Fe13Mn3 (P4/mmm)
functional: PBEsol
conventional cell volume: 172.0 Å³
number of formula units Z: 1
volume per atom: 10.75 Å³

Li-Cd compound Li<sub>3</sub>Cd (Fm-3m)
functional: SCAN
conventional cell volume: 284.2 Å³
number of atoms in the cell: 16

LuAlO3 (R-3)
functional: LDA
conventional cell volume (hexagonal axes): 318.3 Å³
number of atoms in the cell: 30

HfZrO<sub>4</sub> (hafnium zirconium oxide) (Pc)
functional: r²SCAN
conventional cell volume: 134.3 Å³
number of atoms in the cell: 12

AuCl (gold chloride) (I4<sub>1</sub>/amd)
functional: r²SCAN+rVV10
conventional cell volume (Z = 8): 388.2 Å³

CH<sub>3</sub>N<sub>2</sub>ORb (Pbca)
functional: r²SCAN+rVV10
conventional cell volume (Z = 8): 715.5 Å³

Bi<sub>4</sub>Rb<sub>4</sub>O<sub>11</sub>F (I4/mmm)
functional: r²SCAN+rVV10
conventional cell volume: 611.6 Å³
number of atoms in the cell: 40
volume per atom: 15.29 Å³

NbS<sub>2</sub> (niobium sulfide) (R-3m)
functional: rev-vdW-DF2
conventional cell volume (hexagonal axes): 347.8 Å³
number of atoms in the cell: 18

TaWCr<sub>2</sub>P<sub>4</sub> (tantalum tungsten chromium phosphide) (Amm2)
functional: PBEsol
conventional cell volume: 215.8 Å³
number of atoms in the cell: 16

F (R-3m)
functional: vdW-DF2
conventional cell volume (hexagonal axes): 82.99 Å³
number of atoms in the cell: 6

Sr2PdO3 (Immm)
functional: LAK
conventional cell volume (12 atoms): 188.0 Å³

Zr3Ru3GeAs2 (P-62m)
functional: r²SCAN
conventional cell volume (Z = 1): 147.9 Å³
volume per atom: 16.43 Å³

beta-Ge3N4 (P63/m)
functional: B3LYP
conventional cell volume (14 atoms): 176.3 Å³

zinc blende SiGe
functional: GFN1-xTB (tight binding)
conventional cell volume: 185.1 Å³
number of formula units Z: 4

Fe<sub>9</sub>Ir<sub>3</sub>B<sub>4</sub> (iron iridium boride) (Pm)
functional: r²SCAN
conventional cell volume (16 atoms): 169.1 Å³

Cd (R-3m)
functional: PBEsol
conventional cell volume (hexagonal axes): 62.94 Å³
number of atoms in the cell: 3

Ti<sub>2</sub>NbVN<sub>4</sub> (titanium niobium vanadium nitride) (Pmmm)
functional: r²SCAN
conventional cell volume: 77.16 Å³
number of atoms in the cell: 8

ScMgNi4 (F-43m)
functional: r²SCAN
conventional cell volume: 313.0 Å³
number of atoms in the cell: 24

vacancy-ordered double perovskite SnRb<sub>2</sub>Br<sub>6</sub>
functional: PBEsol
conventional cell volume (Z = 4): 1200 Å³
volume per atom: 33.34 Å³

TiNi15Al4 (P4/mmm)
functional: PBE
conventional cell volume (Z = 1): 226.4 Å³
volume per atom: 11.32 Å³

FeMn4CoPt4 (Amm2)
functional: PET-OMat-S (machine-learned potential)
conventional cell volume (20 atoms): 282.1 Å³

Cu<sub>3</sub>GaS<sub>6</sub> (copper gallium sulfide) (Cmmm)
functional: MACE-MPA-0 (machine-learned potential)
conventional cell volume (20 atoms): 360.8 Å³

Mg-Ir-Sn compound MgIrSn (P4/nmm)
functional: r²SCAN
conventional cell volume: 125.2 Å³
number of formula units Z: 2
volume per atom: 20.86 Å³

MoReS<sub>3</sub>Te (P3m1)
functional: HSE06+D3(BJ)
conventional cell volume (Z = 1): 106.3 Å³

merenskyite (PdTe<sub>2</sub>)
functional: PBEsol
conventional cell volume: 71.72 Å³
number of formula units Z: 1

Y5Al3N8 (C2/m)
functional: PBEsol
remark: doubtful: this method may have relaxed the cell to another structure than the given one
conventional cell volume: 389.1 Å³
number of formula units Z: 2

CuGaSnSe4 (I-4)
functional: HSE06
conventional cell volume: 356.4 Å³
number of formula units Z: 2
volume per atom: 25.46 Å³

K<sub>2</sub>CrAs (potassium chromium arsenide) (Cmcm)
functional: r²SCAN+rVV10
conventional cell volume (16 atoms): 473.1 Å³

Sn2AsTe (R-3m)
functional: optB86b-vdW
conventional cell volume (hexagonal axes): 331.7 Å³
number of formula units Z: 3

Hg-In compound Hg<sub>3</sub>In (Pmmn)
functional: PET-OMAD-S (machine-learned potential)
conventional cell volume (8 atoms): 191.7 Å³

TeO<sub>3</sub> (R-3c)
functional: HSE06
conventional cell volume (hexagonal axes, Z = 6): 277.0 Å³

RbAgC<sub>2</sub> (rubidium silver carbide) (P4/mmm)
functional: SOGGA11
remark: doubtful: it relaxed to a cell whose proportions differ from the given one's by over 8%
conventional cell volume: 134.4 Å³
number of atoms in the cell: 4
volume per atom: 33.61 Å³